Calculated properties

r2SCAN run on Au2 Bi1 Pd3 (space group Cmmm) finished: permittivity at 633 nm (ε1) = -1.3, permittivity at 633 nm (ε2) = 25
r2SCAN run on Mo4 Rh1 V5 (space group P4/mmm) finished: permittivity at 633 nm (ε1) = -6.4, permittivity at 633 nm (ε2) = 28
r2SCAN run on Ag1 Ba1 Ge1 In2 (space group I4mm) finished: permittivity at 633 nm (ε1) = 6.5, permittivity at 633 nm (ε2) = 34
r2SCAN run on Ir1 Mn1 Rh1 Ti1 (space group F-43m) finished: permittivity at 633 nm (ε1) = 8.1, permittivity at 633 nm (ε2) = 22
r2SCAN run on As3 Rh6 Sc1 Si1 (space group P-6m2) finished: permittivity at 633 nm (ε1) = 6.3, permittivity at 633 nm (ε2) = 22
r2SCAN run on Al2 Ca3 Mg7 (space group R-3m) finished: permittivity at 633 nm (ε1) = -14, permittivity at 633 nm (ε2) = 15
r2SCAN run on Al1 Sc1 Zn2 (space group Cmcm) finished: permittivity at 633 nm (ε1) = -5.3, permittivity at 633 nm (ε2) = 20
r2SCAN run on Ba1 Pb1 Zn1 (space group P6_3/mmc) finished: permittivity at 633 nm (ε1) = -3.5, permittivity at 633 nm (ε2) = 13
r2SCAN run on Ca3 Ge1 Pd3 (space group Cmcm) finished: permittivity at 633 nm (ε1) = -6.2, permittivity at 633 nm (ε2) = 9.4
r2SCAN run on Rh4 Sb4 Sr3 (space group I-43m) finished: permittivity at 633 nm (ε1) = 2.7, permittivity at 633 nm (ε2) = 12
r2SCAN run on Sr3Au2Sn (space group P4/mmm) finished: permittivity at 633 nm (ε1) = -6.7, permittivity at 633 nm (ε2) = 9.1
r2SCAN run on Cu1 Si2 Zr1 (space group I4/mmm) finished: permittivity at 633 nm (ε1) = 2.5, permittivity at 633 nm (ε2) = 23
r2SCAN run on Mg2 Pd3 Zr2 (space group R3m) finished: permittivity at 633 nm (ε1) = 0.00, permittivity at 633 nm (ε2) = 16
r2SCAN+rVV10 run on Co2 Pt1 Se6 (space group C2/m) finished: permittivity at 633 nm (ε1) = 9.2, permittivity at 633 nm (ε2) = 16
r2SCAN run on Cu1 In1 Pd4 (space group C2/m) finished: permittivity at 633 nm (ε1) = -7.7, permittivity at 633 nm (ε2) = 16
r2SCAN+U run on quadruple perovskite PrMn7O12 (space group C2/m) finished: permittivity at 633 nm (ε1) = 1.4, permittivity at 633 nm (ε2) = 2.0